tetragonal Si4TaTe4Zr3 (I4mm) was studied in rVV10, where its cell volume V equals 550.1 Å³, its number of atoms in the cell equals 24 and its volume per atom equals 22.92 Å³.
Within rVV10, monoclinic Hf2S6Ti (C2/m) is found to have a cell volume V of 391.2 Å³ and a number of atoms in the cell of 18.